{"formula": "Mo3Pd2N(111) surface", "sg": "P4132, no. 213", "xc": "DFT-r2SCAN", "surface energy σ [J m-2]": 2.5}
{"formula": "Rb2SrI3Br", "sg": "Immm", "xc": "r2SCAN+rVV10", "electron occupation of the 4p subshell per rubidium atom": 6.0, "normalized first moment of the occupied Rb 4p projected density of states about the VBM [eV]": -10.06, "electron occupation of the 5p subshell per iodine atom": 5.8, "normalized first moment of the occupied I 5p projected density of states about the VBM [eV]": -0.78, "electron occupation of the 4p subshell per bromine atom": 5.8, "normalized first moment of the occupied Br 4p projected density of states about the VBM [eV]": -1.81}
{"formula": "La2Pt8As", "sg": "Amm2, no. 38", "xc": "DFT-r2SCAN", "V/N [Å^3/atom]": 19}
{"formula": "KHfF5", "sg": "Immm, no. 71", "xc": "DFT-HSE06", "computed minimum vertical gap between the valence and conduction bands [eV]": 9.03, "computed band-gap energy (incl. SOC) [eV]": 9.00, "computed direct band gap with SOC [eV]": 9.00}
{"formula": "CsP4H7", "sg": "P1", "xc": "DFT-r2SCAN", "ΔE_f [eV/atom]": -0.1}
{"formula": "Bi2Ti4O11", "sg": "C2/m, no. 12", "case": "oxygen vacancy defect, site 4i at 0.06 0 0.67, in the growth that favours it most", "xc": "r2SCAN with HSE06 band edges", "remark": "further charges may be stable; By its imaginary polar vibration the perfect crystal would distort at 0 K, and these numbers are for the undistorted form", "formation energy for E_F in the middle of the band gap [eV]": 0.03}
{"formula": "Ca2CdAg", "sg": "P4/mmm", "xc": "DFT-PBEsol", "near-Fermi-level density of states (DOS, window half-width ≈ 0.4 eV) [states/eV per atom]": 0.706, "ΔH_mix relative to CaAg (Pm-3m) and CaCd (Pm-3m) [meV atom⁻¹]": 17.69}
{"formula": "YV6Sn6", "sg": "P6/mmm, no. 191", "xc": "DFT-r2SCAN", "unscreened Drude plasma frequency ħω_p [eV]": 2.03, "lowest bare plasma energy over all polarisations [eV]": 1.72, "position of the lowest plasmon resonance [eV]": 16.76, "α_s (opaque sample) [%]": 48, "T_lum (film thickness 10 nm) [%]": 30, "hyperbolic spectral bandwidth Δ(ħω) [eV]": 0.00}
{"formula": "PtAg2Au4", "sg": "C2/m", "xc": "DFT-r2SCAN", "plasma frequency [eV]": 6.43, "RMS Fermi velocity [×10⁵ m/s]": 9.70, "λ × ρ_0 [×10⁻¹⁶ Ω m²]": 12.1, "minimum plasma frequency [eV]": 4.82, "maximum Drude plasma frequency [eV]": 8.05, "ρ × λ (best axis) [×10⁻¹⁶ Ω m²]": 7.74}
{"formula": "K2ScH5", "sg": "P4/mmm, no. 123", "xc": "DFT-r2SCAN", "ΔE_f [eV/atom]": -0.3}
{"formula": "SrLaCuTeSe2", "sg": "Cmcm", "xc": "r2SCAN+rVV10", "hole effective mass along [100] [m_e]": 0.30, "effective mass of holes in the c direction [m_e]": 1.6, "hole effective mass along the b axis [m_e]": 35}
{"formula": "MgTe2O5", "sg": "Pbcn, no. 60", "case": "magnesium vacancy defect", "xc": "r2SCAN with HSE06 band edges", "(0/−) level relative to the valence band maximum [eV]": 0.05, "(0/−) level's depth below the conduction band minimum [eV]": 3.32, "(−/2−) level relative to the valence band maximum [eV]": 0.19, "(−/2−) level's depth below the conduction band minimum [eV]": 3.18}
{"formula": "Ti3B4", "sg": "Immm, no. 71", "xc": "HSE06+SOC", "thermoelectric power of the undoped crystal parallel to the c axis at 300 K [uV/K]": 4, "thermoelectric power of the undoped crystal parallel to the c axis at 600 K [uV/K]": 5, "thermoelectric power of the undoped crystal parallel to the c axis at 900 K [uV/K]": 6}
{"formula": "Hf2PtSi3", "sg": "Fmmm, no. 69", "xc": "DFT-r2SCAN", "ΔE_f [eV/atom]": -0.7}
{"formula": "Li5Ca3Ag2", "sg": "P4/mbm", "xc": "DFT-r2SCAN", "calculated density [g/cc]": 2.47, "decomposition energy (negative if stable) [meV atom⁻¹]": 24, "E_coh per atom [eV/atom]": 2.10, "DOS at E_F [per eV per atom]": 0.54}
{"formula": "BaLaPt", "sg": "P-3m1, no. 164", "xc": "r2SCAN+rVV10", "electric field gradient V_zz at Ba [×10²¹ V/m²]": 5.41, "asymmetry parameter of the electric field gradient at Ba": 0.00, "magnitude of the Ba quadrupole coupling constant [MHz]": 30.8, "highest NQR transition frequency for Ba [MHz]": 15.4, "electric field gradient V_zz at La [×10²¹ V/m²]": 3.74, "asymmetry parameter of the electric field gradient at La": 0.00}
{"formula": "Ca2FePdH6", "sg": "P-3m1, no. 164", "xc": "Boltzmann transport at a constant relaxation time (r2SCAN's bands fitted to HSE06's, with spin-orbit coupling)", "power factor S²σ at optimal electron doping at 600 K for a relaxation time of 10 fs [μW/(cm K²)]": 31.4, "n-type PF_max (best axis, 600 K, τ = 10 fs) [μW/(cm K²)]": 35.3, "power factor S²σ at optimal hole doping at 600 K for a relaxation time of 10 fs [μW/(cm K²)]": 22.1, "peak thermoelectric power factor (PF) for holes along the most favourable axis at 600 K with a constant relaxation time of 10 fs [μW/(cm K²)]": 25.5, "m*_cond (n-type, n = 10²¹ cm⁻³, T = 600 K) [m_e]": 0.79, "thermoelectric power for 10²¹ electrons/cm³ at 600 K assuming a constant relaxation time [uV/K]": -86}
{"formula": "Mn20Si12C", "sg": "P2/m", "xc": "DFT-r2SCAN", "magnetic polarization J [T]": 1.53, "spin polarization of the density of states at the Fermi level [%]": -21}
{"formula": "Lu3TlC", "sg": "Pm-3m, no. 221", "xc": "DFT-r2SCAN", "small-sphere absorption in water over the 400–700 nm range [μm²/μm³]": 11, "small-sphere absorption in water over the 700–1350 nm range [μm²/μm³]": 3.5}
{"formula": "NiSi2(111) surface", "sg": "Fm-3m, no. 225", "case": "outermost layer Si, subsurface Ni", "xc": "DFT-r2SCAN", "surface energy σ [J m-2]": 1.1}
{"formula": "AcRh(BO3)2", "sg": "R-3", "xc": "r2SCAN shifted to the HSE06 gap", "n_∞": 1.95, "high-frequency dielectric constant": 3.81, "RI at 589 nm": 2.00, "long-wavelength birefringence": 0.131, "Δn(589 nm)": 0.153, "Abbe value": 28}
{"formula": "As2Se5", "sg": "Fdd2", "xc": "r2SCAN and r2SCAN+rVV10", "remark": "signs depend on the cell's orientation", "r51 [pm/V]": 5.14, "r42 [pm/V]": -3.71, "r23 [pm/V]": -3.23, "r13 [pm/V]": 2.14, "r33 [pm/V]": 1.50}
{"formula": "HfCuAl2", "sg": "P4/mmm", "case": "neutral Hf vacancy, 32-atom cell", "xc": "DFT-r2SCAN", "near-Fermi-level density of states (DOS, window half-width ≈ 0.4 eV) [states/eV per atom]": 0.388}
{"formula": "Rb3Pb2MnF9", "sg": "P-3m1, no. 164", "xc": "r2SCAN+U", "computed band-gap energy [eV]": 3.4}
{"formula": "NiPdGe", "sg": "P4/nmm", "xc": "DFT-r2SCAN", "ΔE_f [eV/atom]": -0.4}
{"formula": "IrCd2", "sg": "Fm-3m, no. 225", "case": "on the lattice of IrIn2", "xc": "DFT-r2SCAN", "remark": "without LO-TO splitting", "top zone-centre optical mode [1/cm]": 140}
{"formula": "C6H4BrHgNO2", "sg": "C2/c, no. 15", "xc": "DFT-HSE06", "computed minimum vertical gap between the valence and conduction bands [eV]": 4.08, "computed band-gap energy (incl. SOC) [eV]": 4.03, "computed direct band gap with SOC [eV]": 4.03}
{"formula": "Sr2AgIn4Al3", "sg": "P-4m2, no. 115", "xc": "DFT-r2SCAN", "electron occupation of the 3p subshell per aluminum atom": 2.4, "band center ε_3p − E_F of occupied Al states [eV]": -2.92}
{"formula": "NiZnAl4", "sg": "I41/amd, no. 141", "xc": "DFT-r2SCAN", "r2SCAN resistivity of a square wire of width 8 nm at 300 K, including any spin-orbit correction [uOhm cm]": 16.6, "electron transport relaxation time τ_tr at 300 K (Drude model, r2SCAN, incl. any SOC correction) [fs]": 15.2, "r2SCAN Ziman electron-phonon resistivity at 77 K, SOC-corrected where applicable [uOhm cm]": 0.64, "plasma energy ħω_p calculated with r2SCAN, including any SOC shift [eV]": 7.06, "phonon-limited TCR at 300 K (r2SCAN, including any SOC correction) [% per K]": 0.399, "r2SCAN electrical resistivity anisotropy ratio (max/min, including any SOC correction)": 1.14}
{"formula": "Sr2Sb2O2Te3", "sg": "C2/m, no. 12", "case": "conduction electrons", "xc": "HSE06+SOC", "Seebeck coefficient α for a doping density of 1e+18/cm³ at 300 K [uV/K]": -523, "Seebeck coefficient α for a doping density of 1e+19/cm³ at 300 K [uV/K]": -326, "Seebeck coefficient α for a doping density of 1e+20/cm³ at 300 K [uV/K]": -142, "Seebeck coefficient α for a doping density of 1e+21/cm³ at 300 K [uV/K]": -52}
{"formula": "C8H9NSe", "sg": "P-1, no. 2", "case": "+1.5% biaxial strain in the (001) plane", "xc": "r2SCAN+D3(BJ)", "electron effective mass m* [m_e]": 1.34}
{"formula": "CaNi2Zn10", "sg": "Fmmm, no. 69", "xc": "DFT-r2SCAN", "V/N [Å^3/atom]": 15}